Simulation summary

GaTeBr (Pnnm), scheme: MBD-FI, parts: layers by HSE06+TS (on r²SCAN+D3's structures) -> exfoliation energy in HSE06+TS 12.0 meV/Å²
HfGeTe₄ (Cmc2₁, no. 36), scheme: MBD-FI, parts: layers by HSE06+TS -> exfoliation energy in HSE06+TS 25.4 meV/Å²